Computed values

Crystal & Space group & Functional & Coefficient of direct absorption for 589 nm light [per μm] & Ideal solar cell efficiency for a 0.5 μm thick absorber with direct absorption only [%] \\
\hline
NpInRb2O6 & Fm-3m, #225 & r2SCAN shifted to the HSE06 gap + SOC & 0.00 & 10.8 \\
NaRb7Si8 & Pa-3, #205 & r2SCAN shifted to the HSE06 gap & 0.00 & 15.3 \\